formula, space group, theory, color coordinate L*, redness (a*), CIELAB b*, "CIE 1976 a,b chroma"
Ni6CrMg, #123, DFT-r2SCAN, 88, 1, 5, 5
CuPdMg, #8, DFT-r2SCAN, 83, 1, 6, 6
Cu2Y2P3, #12, DFT-r2SCAN, 73, -1, 4, 4
CuPtSc2, #123, DFT-r2SCAN, 73, 5, 24, 25